Computed values

Task: estimate the r2SCAN+rVV10 and r2SCAN result for SrCaZnSbAs (No. 36).
Answer: hole Fröhlich coupling constant 0.633, Eb (hole polaron) 15 meV, polaron-renormalized hole effective mass 0.39 mₑ and mean polar LO phonon energy 23 meV

Task: estimate the r2SCAN+rVV10 and r2SCAN result for NbSe2Cl2 (No. 2).
Answer: hole Fröhlich coupling constant 1.28, Eb (hole polaron) 40 meV, polaron-renormalized hole effective mass 3.4 mₑ and mean polar LO phonon energy 31 meV

Task: estimate the r2SCAN+rVV10 and r2SCAN result for lead chlorobromide (No. 62).
Answer: hole Fröhlich coupling constant 5.72 and mean polar LO phonon energy 19 meV

Q: What does r²SCAN give for Zr2(AsO4)2(SO4) (Cc)?
A: The hole Fröhlich coupling constant is 8.45 and the mean polar LO phonon energy is 72 meV.

Task: estimate the r²SCAN result for BiMgVO5 (No. 14).
Answer: hole Fröhlich coupling constant 6.99 and mean polar LO phonon energy 55 meV

Q: What does r²SCAN give for α-hafnium tungstate?
A: The hole Fröhlich coupling constant is 7.54 and the mean polar LO phonon energy is 54 meV.

Task: estimate the r²SCAN result for MnP4 (Cc).
Answer: hole Fröhlich coupling constant 0.277, Eb (hole polaron) 14 meV, polaron-renormalized hole effective mass 1.5 mₑ and mean polar LO phonon energy 50 meV

Q: What does r2SCAN+rVV10 and r2SCAN give for La4N2SeS2 (C2/m)?
A: The hole Fröhlich coupling constant is 1.99, the Eb (hole polaron) is 83 meV, the polaron-renormalized hole effective mass is 1.3 mₑ and the mean polar LO phonon energy is 40 meV.

Task: estimate the r²SCAN result for BaNb2O4 (Pbcm).
Answer: hole Fröhlich coupling constant 0.764, Eb (hole polaron) 27 meV, polaron-renormalized hole effective mass 0.64 mₑ and mean polar LO phonon energy 35 meV

Task: estimate the r²SCAN result for ordered AlAs0.5P0.5 (No. 122).
Answer: hole Fröhlich coupling constant 0.374, Eb (hole polaron) 21 meV, polaron-renormalized hole effective mass 0.63 mₑ and mean polar LO phonon energy 56 meV